Simulation summary

1. CsCl-type TbZn(111)/palmierite-type Ba₃V₂O₈(0001): r2SCAN+rVV10 shortest interatomic distance across the interface 2.23 Å, interface dipole 1.97 eV